Computed values

Crystal  Space group  System  Method  Mean κL at room temperature (BTE, PBEsol) [W/m-K]  Smallest principal value of the PBEsol BTE lattice thermal conductivity tensor at room temperature [W/m-K]  Lattice thermal conductivity anisotropy κ_max/κ_min at room temperature (PBEsol, BTE)  Phonon ⟨Γ/ω⟩ at room temperature (PBEsol, BTE) [%]  Fraction of lattice thermal conductivity due to wave-like tunneling at room temperature from the Boltzmann transport equation with PBEsol [%]
ErRhO3  Pnma  temperature: 300  Boltzmann equation in PBEsol  2.62  2.14  1.37  4.9  18